Calculated properties

Q: What does optPBE-vdW give for MnS2 (manganese disulfide) (space group P6_3mc, No. 186) (remark: other calculations of this phase find no net moment)?
A: The net moment is 2.96 μB/formula unit.

Q: What does GGA-PBE give for Ni4CsS4 (space group R-3m, No. 166)?
A: The magnetic moment is 0.00 μB per formula unit.

Q: What does r2SCAN meta-GGA give for Al3Be4LiN6 (space group P-3m1, No. 164)?
A: The total magnetization is 0.00 μB per formula unit.

Q: What does r2SCAN meta-GGA give for MoVTi4C3N3 (space group R3m, No. 160)?
A: The net magnetic moment is 0.00 μB per formula unit.

Q: What does r2SCANh give for RhBa12Na15As16 (space group Cm, No. 8) (remark: the magnetic order is undecided)?
A: The total magnetic moment per formula unit is 2.00 μB.

Task: estimate the r2SCAN meta-GGA result for BiYO2Br2 (space group R3m, No. 160).
Answer: magnetic moment 0.00 μB per formula unit

Task: estimate the r2SCAN meta-GGA result for Rb2SiO3 (rubidium metasilicate) (space group Cmcm, No. 63).
Answer: net magnetic moment 0.00 μB per formula unit

Q: What does r2SCAN+rVV10 give for Dy9S8F11 (space group C2/m, No. 12) (remark: 4f moments left out)?
A: The total spin moment is 0.00 μB per formula unit.

Task: estimate the r2SCAN meta-GGA result for AgBaSF (space group P4/nmm, No. 129).
Answer: net moment per formula unit 0.00 μB

Q: What does r2SCAN+rVV10 give for BeCs2GeTe4 (space group C2/c, No. 15)?
A: The net moment per formula unit is 0.00 μB.

Q: What does r2SCAN meta-GGA give for Ga3CuCa (space group I4mm, No. 107)?
A: The M_tot per f.u. is 0.00 Bohr magnetons.

Task: estimate the GGA-PBEsol result for Zn8Mn3Hf (space group P3m1, No. 156) (remark: another spin order may be lower).
Answer: magnetic moment per formula unit 8.56 μB

Task: estimate the r2SCAN meta-GGA result for PbPdDy (space group P-62m, No. 189) (remark: 4f moments left out).
Answer: net moment 0.00 μB/formula unit

Q: What does r2SCAN+rVV10 give for FeH(OH)F2·H2O (space group C2/m, No. 12)?
A: The total spin moment per formula unit is 0.00 μB.

Task: estimate the PBE+U result for VCaCsF7 (space group Cmcm, No. 63) (remark: another spin order may be lower).
Answer: total spin moment per formula unit 1.0 μB

Q: What does r2SCAN+rVV10 give for Bi2Rh (space group P2_1/c, No. 14)?
A: The total magnetization is 0.00 μB per formula unit.

Q: What does GGA-PBE give for B2 AuTi (remark: doubtful; another spin order may be lower)?
A: The total magnetic moment is 0.99 μB/formula unit.

Task: estimate the r2SCAN meta-GGA result for Ga6Ni2Fe4Gd (space group Immm, No. 71).
Answer: M_tot per f.u. 0.00 Bohr magnetons

Q: What does r2SCAN meta-GGA give for Mn2RbP2H (space group I4mm, No. 107)?
A: The magnetic moment is 0.00 μB per formula unit.

Task: estimate the HSE06 hybrid DFT result for K2PbO3 (potassium plumbate) (space group Cmc2_1, No. 36).
Answer: magnetic moment 0.00 μB per formula unit

Task: estimate the MS1 result for MnBaP (space group P4/nmm, No. 129) (remark: other calculations of this phase find no net moment).
Answer: magnetic moment 1.69 μB/formula unit

Q: What does r2SCAN+U give for Na4NiP2O7F2 (space group Imma, No. 74)?
A: The total magnetic moment is 0.00 μB per formula unit.

Task: estimate the HSE06 hybrid DFT result for WCdBa2O6 (space group P-3m1, No. 164).
Answer: total magnetization 0.00 μB per formula unit

Task: estimate the r2SCAN meta-GGA result for Ga3Fe2Ti3 (space group P-62m, No. 189).
Answer: total spin moment per formula unit 1.75 μB